Computed values

## In₄Se₃S (Imm2), substitutional As impurity at the Se site (AsSe) (site 1 of 3), 1-in-12 replacement
HSE06+D3(BJ) results
computed width of the largest electronic gap close to EF: 0.808 eV
computed electronic gap between occupied and empty levels: 0.000 eV